Computed values

| compound | space group | case | theory | independent-particle refractive index in the long-wavelength limit | Δn(ω→0) in the IPA |
|---|---|---|---|---|---|
| KInSb4 | Pnma | gap: own, wavelength: 589, thickness: 500 | r2SCAN with independent particles and HSEsol's gap, at long wavelengths | 3.41 | 0.349 |